strontium terbium oxide (SrTb₂O₄) [Pnma, No. 62] | DFT (r2SCAN) | principal EFG component V_zz at the Sr site: 2.23 ×10²¹ V/m² | EFG asymmetry parameter η at the Sr site: 0.52 | magnitude of C_Q(Sr): 16.5 MHz | maximum strontium nuclear quadrupole resonance (NQR) frequency: 2.68 MHz
Ti-Ir-Pt compound Ti₂IrPt₅ [Pbam, No. 55] | DFT (r2SCAN) | principal EFG component V_zz at the Ti site: -0.32 ×10²¹ V/m² | EFG asymmetry parameter η at the Ti site: 0.67 | magnitude of C_Q(Ti): 1.90 MHz | maximum titanium nuclear quadrupole resonance (NQR) frequency: 0.388 MHz
RbGdSe2 [R-3m] | r²SCAN+rVV10 | principal EFG component V_zz at the Rb site: -5.17 ×10²¹ V/m² | EFG asymmetry parameter η at the Rb site: 0.00 | magnitude of C_Q(Rb): 16.7 MHz | maximum rubidium nuclear quadrupole resonance (NQR) frequency: 8.35 MHz | principal EFG component V_zz at the Gd site: 3.22 ×10²¹ V/m² | EFG asymmetry parameter η at the Gd site: 0.01
SrYCuSe2S [Cmcm] | DFT (r2SCAN) | principal EFG component V_zz at the S site: 4.74 ×10²¹ V/m² | EFG asymmetry parameter η at the S site: 0.70 | magnitude of C_Q(S): 7.95 MHz | maximum sulfur nuclear quadrupole resonance (NQR) frequency: 4.29 MHz
radium strontium fluoride (Ra₂SrF₆) [Immm, No. 71] | DFT (r2SCAN) | principal EFG component V_zz at the Ra site: -6.08 ×10²¹ V/m² | EFG asymmetry parameter η at the Ra site: 0.00 | principal EFG component V_zz at the Sr site: -1.73 ×10²¹ V/m² | EFG asymmetry parameter η at the Sr site: 0.37 | magnitude of C_Q(Sr): 12.8 MHz | maximum strontium nuclear quadrupole resonance (NQR) frequency: 2.10 MHz
AgBS₄O₁₄ [P2₁/c, No. 14] | DFT (r2SCAN) | principal EFG component V_zz at the Ag site: -2.74 ×10²¹ V/m² | EFG asymmetry parameter η at the Ag site: 0.62 | principal EFG component V_zz at the B site: -0.34 ×10²¹ V/m² | EFG asymmetry parameter η at the B site: 0.62 | magnitude of C_Q(B): 0.333 MHz | maximum boron nuclear quadrupole resonance (NQR) frequency: 0.177 MHz
Zr-Mo-Cr compound Zr₂Mo₃Cr [R3̄m, No. 166] | DFT (r2SCAN) | principal EFG component V_zz at the Zr site: -1.98 ×10²¹ V/m² | EFG asymmetry parameter η at the Zr site: 0.00 | magnitude of C_Q(Zr): 8.41 MHz | maximum zirconium nuclear quadrupole resonance (NQR) frequency: 2.52 MHz | principal EFG component V_zz at the Mo site: -4.71 ×10²¹ V/m² | EFG asymmetry parameter η at the Mo site: 0.53
barium cerium chromium oxide (Ba₂CeCrO₆) [I4/mmm, No. 139] | r²SCAN+U | principal EFG component V_zz at the Ba site: 2.00 ×10²¹ V/m² | EFG asymmetry parameter η at the Ba site: 0.39 | magnitude of C_Q(Ba): 11.4 MHz | maximum barium nuclear quadrupole resonance (NQR) frequency: 5.84 MHz | principal EFG component V_zz at the Cr site: -8.62 ×10²¹ V/m² | EFG asymmetry parameter η at the Cr site: 0.65
barium magnesium indium germanide (BaMgInGe₂) [I4̄m2, No. 119] | DFT (r2SCAN) | principal EFG component V_zz at the Ge site: -13.0 ×10²¹ V/m² | EFG asymmetry parameter η at the Ge site: 0.63 | magnitude of C_Q(Ge): 61.4 MHz | maximum germanium nuclear quadrupole resonance (NQR) frequency: 9.90 MHz
Cu₄FeGe₂S₇ [C2, No. 5] | DFT (r2SCAN) | principal EFG component V_zz at the Fe site: -10.6 ×10²¹ V/m² | EFG asymmetry parameter η at the Fe site: 0.08 | principal EFG component V_zz at the Ge site: 5.79 ×10²¹ V/m² | EFG asymmetry parameter η at the Ge site: 0.49 | magnitude of C_Q(Ge): 27.4 MHz | maximum germanium nuclear quadrupole resonance (NQR) frequency: 4.48 MHz
FePd12Al3 [P4/mmm] | DFT (r2SCAN) | principal EFG component V_zz at the Fe site: 0.02 ×10²¹ V/m²
CaGe₂Br₆ [C2/m, No. 12] | r²SCAN+rVV10 | principal EFG component V_zz at the Ca site: 0.70 ×10²¹ V/m² | EFG asymmetry parameter η at the Ca site: 0.46 | magnitude of C_Q(Ca): 0.688 MHz | maximum calcium nuclear quadrupole resonance (NQR) frequency: 0.144 MHz | principal EFG component V_zz at the Ge site: 0.71 ×10²¹ V/m² | EFG asymmetry parameter η at the Ge site: 0.23
TiP₂S₈ [P4̄n2, No. 118] | r²SCAN+rVV10 | principal EFG component V_zz at the Ti site: -3.14 ×10²¹ V/m² | EFG asymmetry parameter η at the Ti site: 0.24 | magnitude of C_Q(Ti): 18.7 MHz | maximum titanium nuclear quadrupole resonance (NQR) frequency: 3.99 MHz | principal EFG component V_zz at the P site: -4.08 ×10²¹ V/m² | EFG asymmetry parameter η at the P site: 0.63
titanium vanadium silicide (Ti₂VSi₆) [C222, No. 21] | DFT (r2SCAN) | principal EFG component V_zz at the Ti site: -1.48 ×10²¹ V/m² | EFG asymmetry parameter η at the Ti site: 0.55 | magnitude of C_Q(Ti): 8.85 MHz | maximum titanium nuclear quadrupole resonance (NQR) frequency: 1.84 MHz | principal EFG component V_zz at the V site: 1.45 ×10²¹ V/m² | EFG asymmetry parameter η at the V site: 0.30
lanthanum rhodium germanide (La₂RhGe₆) [P3̄m1, No. 164] | DFT (r2SCAN) | principal EFG component V_zz at the La site: 1.05 ×10²¹ V/m² | EFG asymmetry parameter η at the La site: 0.00 | magnitude of C_Q(La): 5.25 MHz | maximum lanthanum nuclear quadrupole resonance (NQR) frequency: 1.12 MHz | principal EFG component V_zz at the Rh site: -2.71 ×10²¹ V/m² | EFG asymmetry parameter η at the Rh site: 0.00
Sr4Fe3MoO12 [P4/mmm] | r²SCAN+U | principal EFG component V_zz at the Sr site: -1.78 ×10²¹ V/m² | EFG asymmetry parameter η at the Sr site: 0.17 | magnitude of C_Q(Sr): 13.1 MHz | maximum strontium nuclear quadrupole resonance (NQR) frequency: 2.18 MHz | principal EFG component V_zz at the Mo site: -0.95 ×10²¹ V/m² | EFG asymmetry parameter η at the Mo site: 0.00
Ra₂La₄CuPtO₁₀ [Cmmm, No. 65] | r²SCAN+U | principal EFG component V_zz at the Ra site: -15.1 ×10²¹ V/m² | EFG asymmetry parameter η at the Ra site: 0.58 | principal EFG component V_zz at the Cu site: -1.85 ×10²¹ V/m² | EFG asymmetry parameter η at the Cu site: 0.86 | magnitude of C_Q(Cu): 9.83 MHz | maximum copper nuclear quadrupole resonance (NQR) frequency: 5.48 MHz
CrSb₂F [I4/mmm, No. 139] | DFT (r2SCAN) | principal EFG component V_zz at the Cr site: -2.45 ×10²¹ V/m² | EFG asymmetry parameter η at the Cr site: 0.00 | magnitude of C_Q(Cr): 8.87 MHz | maximum chromium nuclear quadrupole resonance (NQR) frequency: 4.44 MHz | principal EFG component V_zz at the Sb site: -6.65 ×10²¹ V/m² | EFG asymmetry parameter η at the Sb site: 0.00
C₅H₇BrO₂ [P2₁2₁2₁, No. 19] | r²SCAN+rVV10 | principal EFG component V_zz at the Br site: 72.6 ×10²¹ V/m² | EFG asymmetry parameter η at the Br site: 0.03 | magnitude of C_Q(Br): 542 MHz | maximum bromine nuclear quadrupole resonance (NQR) frequency: 271 MHz
Mn2ScZrS6 [R3] | DFT (r2SCAN) | principal EFG component V_zz at the Sc site: 0.23 ×10²¹ V/m² | EFG asymmetry parameter η at the Sc site: 0.00 | magnitude of C_Q(Sc): 1.23 MHz | maximum scandium nuclear quadrupole resonance (NQR) frequency: 0.263 MHz | principal EFG component V_zz at the Zr site: 0.32 ×10²¹ V/m² | EFG asymmetry parameter η at the Zr site: 0.00
barium platinum silver germanide (Ba₂Pt₃AgGe₄) [P4̄m2, No. 115] | DFT (r2SCAN) | principal EFG component V_zz at the Ba site: 2.43 ×10²¹ V/m² | EFG asymmetry parameter η at the Ba site: 0.88 | magnitude of C_Q(Ba): 13.8 MHz | maximum barium nuclear quadrupole resonance (NQR) frequency: 7.77 MHz | principal EFG component V_zz at the Ag site: 4.83 ×10²¹ V/m² | EFG asymmetry parameter η at the Ag site: 0.00
VCo5Ga2 [I4/mmm] | DFT (r2SCAN) | principal EFG component V_zz at the V site: 1.22 ×10²¹ V/m² | EFG asymmetry parameter η at the V site: 0.00 | magnitude of C_Q(V): 1.54 MHz | maximum vanadium nuclear quadrupole resonance (NQR) frequency: 0.329 MHz | principal EFG component V_zz at the Ga site: -3.56 ×10²¹ V/m² | EFG asymmetry parameter η at the Ga site: 0.00
rubidium thallium vanadium selenide (RbTl₂VSe₄) [I4̄2m, No. 121] | r²SCAN+rVV10 | principal EFG component V_zz at the V site: 2.62 ×10²¹ V/m² | EFG asymmetry parameter η at the V site: 0.00 | magnitude of C_Q(V): 3.29 MHz | maximum vanadium nuclear quadrupole resonance (NQR) frequency: 0.705 MHz | principal EFG component V_zz at the Se site: -5.95 ×10²¹ V/m² | EFG asymmetry parameter η at the Se site: 0.99
YSc2Zr2 [P4/mbm] | DFT (r2SCAN) | principal EFG component V_zz at the Y site: 7.10 ×10²¹ V/m² | EFG asymmetry parameter η at the Y site: 0.00 | principal EFG component V_zz at the Sc site: -2.30 ×10²¹ V/m² | EFG asymmetry parameter η at the Sc site: 0.42 | magnitude of C_Q(Sc): 12.2 MHz | maximum scandium nuclear quadrupole resonance (NQR) frequency: 2.58 MHz
Y-Ni-Ga compound YNiGa₄ [Cmcm, No. 63] | DFT (r2SCAN) | principal EFG component V_zz at the Y site: 4.67 ×10²¹ V/m² | EFG asymmetry parameter η at the Y site: 0.12 | principal EFG component V_zz at the Ni site: -1.70 ×10²¹ V/m² | EFG asymmetry parameter η at the Ni site: 0.26 | magnitude of C_Q(Ni): 6.67 MHz | maximum nickel nuclear quadrupole resonance (NQR) frequency: 3.37 MHz
SrSnSe2 [P4/mmm] | r²SCAN+rVV10 | principal EFG component V_zz at the Sr site: 0.35 ×10²¹ V/m² | EFG asymmetry parameter η at the Sr site: 0.00 | magnitude of C_Q(Sr): 2.54 MHz | maximum strontium nuclear quadrupole resonance (NQR) frequency: 0.424 MHz | principal EFG component V_zz at the Sn site: -0.14 ×10²¹ V/m² | EFG asymmetry parameter η at the Sn site: 0.00
MnAu₂(CN)₈·8H₂O [P1̄, No. 2] | r²SCAN+rVV10 | principal EFG component V_zz at the Mn site: -1.46 ×10²¹ V/m² | magnitude of C_Q(Mn): 11.6 MHz | maximum manganese nuclear quadrupole resonance (NQR) frequency: 3.42 MHz
MgFe₂Mo₂O₈Cl₂ [C2/m, No. 12] | r²SCAN+U | principal EFG component V_zz at the Mo site: -2.48 ×10²¹ V/m² | EFG asymmetry parameter η at the Mo site: 0.26 | magnitude of C_Q(Mo): 1.32 MHz | maximum molybdenum nuclear quadrupole resonance (NQR) frequency: 0.390 MHz | principal EFG component V_zz at the Cl site: 8.59 ×10²¹ V/m² | EFG asymmetry parameter η at the Cl site: 0.66
La₄N₂S [C2/m, No. 12] | DFT (r2SCAN) | principal EFG component V_zz at the N site: 0.51 ×10²¹ V/m² | EFG asymmetry parameter η at the N site: 0.90 | magnitude of C_Q(N): 0.253 MHz | maximum nitrogen nuclear quadrupole resonance (NQR) frequency: 0.247 MHz | principal EFG component V_zz at the S site: 1.18 ×10²¹ V/m² | EFG asymmetry parameter η at the S site: 0.49
Y8C3As2 [C2/m] | DFT (r2SCAN) | principal EFG component V_zz at the As site: -6.71 ×10²¹ V/m² | EFG asymmetry parameter η at the As site: 0.42 | magnitude of C_Q(As): 50.4 MHz | maximum arsenic nuclear quadrupole resonance (NQR) frequency: 26.0 MHz
Sc₅As₄S [I4/m, No. 87] | DFT (r2SCAN) | principal EFG component V_zz at the As site: -0.51 ×10²¹ V/m² | EFG asymmetry parameter η at the As site: 0.10 | magnitude of C_Q(As): 3.85 MHz | maximum arsenic nuclear quadrupole resonance (NQR) frequency: 1.93 MHz | principal EFG component V_zz at the S site: 0.15 ×10²¹ V/m² | EFG asymmetry parameter η at the S site: 0.00
Ag3TaI2F6 [C2/m] | DFT (r2SCAN) | principal EFG component V_zz at the Ta site: 5.93 ×10²¹ V/m² | EFG asymmetry parameter η at the Ta site: 0.08 | magnitude of C_Q(Ta): 455 MHz | maximum tantalum nuclear quadrupole resonance (NQR) frequency: 97.4 MHz | principal EFG component V_zz at the I site: 20.7 ×10²¹ V/m² | EFG asymmetry parameter η at the I site: 0.71